We ran DFT-PBEsol on 2H-GaAgO2 and found that its unit-cell volume (Z = 2) is 95.44 Å³. We ran DFT-r2SCAN on ScMg5Pt6 intermetallic [Cmmm] and found that its unit-cell volume (Z = 2) is 379.4 Å³. When rubidium palladium mercury iodide (Rb2PdHgI6) [I4/mmm] is calculated with DFT-PBE, the unit-cell volume is 871.3 Å³, the number of atoms in the cell is 20 and the volume per atom is 43.57 Å³. When BaB2O2F4 [C2] is calculated with DFT-HSE06, the unit-cell volume (Z = 2) is 235.6 Å³. When Sn2TeS6 [P-31m] is calculated with PET-OMat-S+D3(BJ) (machine-learned potential), the unit-cell volume (Z = 1) is 208.6 Å³ and the volume per atom is 23.17 Å³. We ran DFT-PBEsol on Cs2MgAu9 [Pmm2] and found that its unit-cell volume is 267.5 Å³ and its number of atoms in the cell is 12. We ran r2SCANh on pseudowollastonite-type SrSiO3 and found that its unit-cell volume is 889.8 Å³ and its number of formula units Z is 12. We ran MACE-MPA-0 (machine-learned potential) on Fe3Co2Ni intermetallic [P-3m1] and found that its unit-cell volume is 70.14 Å³, its number of formula units Z is 1 and its volume per atom is 11.69 Å³. We ran LC-ωPBE on Ga2CdS2Se2 [P1] and found that its unit-cell volume is 166.0 Å³ and its number of formula units Z is 1. We ran DFT-HSE06 on calcium zinc oxide (Ca3ZnO4) [Amm2] and found that its unit-cell volume is 268.5 Å³ and its number of formula units Z is 2. We ran PET-OMat-S (machine-learned potential) on Mg3Hg intermetallic [Pm-3m] and found that its unit-cell volume is 85.54 Å³, its number of formula units Z is 1 and its volume per atom is 21.39 Å³. When CaFe2O4 [Pmmn] is calculated with r2SCAN+U, the unit-cell volume is 342.4 Å³ and the number of atoms in the cell is 28. When defect chalcopyrite HgGa2S4 [I-4] is calculated with DFT-r2SCAN, the unit-cell volume is 320.7 Å³ and the number of formula units Z is 2. We ran DFT-r2SCAN on titanium sulfide (Ti2S3) [Immm] and found that its unit-cell volume (Z = 2) is 174.7 Å³. When InCu2BTe4 [I-4] is calculated with DFT-r2SCAN, the unit-cell volume (Z = 2) is 414.1 Å³ and the volume per atom is 25.88 Å³. When Hf3PbO8 [P-43m] is calculated with DFT-PBEsol, the unit-cell volume (Z = 1) is 135.3 Å³. When La2Pd6Zn intermetallic [P-3m1] is calculated with DFT-PBEsol, the unit-cell volume is 165.1 Å³ and the number of formula units Z is 1. We ran DFT-PBEsol on potassium technetium selenide (KTcSe4) [I4_1/a] and found that its unit-cell volume (Z = 4) is 723.1 Å³. We ran DFT-r2SCAN on Y3Sc2InN6 [Pmm2] and found that its unit-cell volume is 159.5 Å³ and its number of atoms in the cell is 12. We ran PBE+D3(BJ) on tantalum tin sulfide (TaSnS4) [P2/m] and found that its unit-cell volume (6 atoms) is 127.8 Å³. When copper scandium oxide (Cu3ScO3) [Pnna] is calculated with r2SCAN+rVV10, the unit-cell volume is 663.6 Å³, the number of atoms in the cell is 56 and the volume per atom is 11.85 Å³. We ran DFT-r2SCAN on rubidium gadolinium oxide (RbGdO2) [R-3m] and found that its unit-cell volume (hexagonal axes, 12 atoms) is 212.5 Å³. When Ba2Mg4InSn3 [P-4m2] is calculated with DFT-r2SCAN, the unit-cell volume is 291.5 Å³ and the number of atoms in the cell is 10. We ran DFT-r2SCAN on Ga2InAlS4Se2 [P1] and found that its unit-cell volume is 241.0 Å³ and its number of formula units Z is 1.